DFT results

ZrIr3(110)/Gd2O3(110) interface
functional: r2SCAN+rVV10
remark: this method failed a lab check: work of separation
work of separation per unit area: 2.41 J/m2

P63/mmc MgMoN2(10-12) on Amm2 BaTiO3(100)
functional: r2SCAN+rVV10
work of separation per unit area: 1.70 J/m2
shortest interatomic distance across the interface: 1.92 angstrom
interface dipole Δ: 0.27 eV